Simulation summary

Crystal; Space group; Case; Theory; Calculated band gap [eV]; experimental value
Be3SeS2; Cmc21; -; HSE06 hybrid DFT; 3.75; -
Cs3Sb2Br6Cl3; P-3m1; -; HSE06 hybrid DFT; 2.55; -
Cd2Sr2P3; C2/m; -; DFT (PBEsol); 0.36; -
In4PdY; Cmcm; -; r2SCAN meta-GGA; 0.00; -
ordered BCl0.5Br2.5; Pm; -; evGW0@r²SCAN; 7.27; -
BaZnO2 (barium zincate); Cmcm; +2% biaxial strain in the (010) plane; DD-r²SCANH; 4.81; -
pre-perovskite lead titanium oxide; I4/m; -; GW (G₀W₀@r²SCAN); 4.08; -
Bi3Th4; I-43d; -; r²SCAN+rVV10; 0.00; -
Ga2GeSe; I-42d; -; HSE06 hybrid DFT; 1.10; -
SrAc2O4; I-42d; -; HSE06 hybrid DFT; 5.41; -
AuNa3Te2; I4132; +3.6% uniaxial strain along [111]; DD-r²SCANH; 3.52; -
Nowotny–Juza lithium zinc arsenide; -; -; HSE06 hybrid DFT; 1.59; band gap 1.5 eV (direct)
Au4Pd3Zr; Immm; -; HSE06 hybrid DFT; 0.00; -
PbRa2TeO6; Fm-3m; (110) face, 9.2 Å film; HISS; 2.26; -
Ce0.05Zr0.95O2; P21/c; chemically disordered alloy; HSE06 hybrid DFT; 3.95; -
Ti3Sr2O8; C2/m; -; r2SCAN meta-GGA; 2.24; -
GaRuCr; P3m1; -; PBEsol+DMFT; 0.00; -
Bi4SiSe7; P-3m1; -; HSE06 hybrid DFT; 0.80; -
Al3Ga2P4As; Imm2; at 8 GPa; TASK; 2.20; -
Hg2Nb2O7; Fd-3m; -; HSE06 hybrid DFT; 2.05; band gap 1.8 eV (n-type electrode)
ordered Sn0.5Ge0.25Si0.25; I-42d; -; HSE06 hybrid DFT; 0.59; -
FeMn3Ti4; P4/mmm; +2% biaxial strain in the (100) plane; r²SCAN-L; 0.00; -
Ti2InSnC; P3m1; -; r2SCAN meta-GGA; 0.00; -
LaRhNiAl2; P4/nmm; (100) surface, 8.5 Å film; r2SCAN meta-GGA; 0.00; -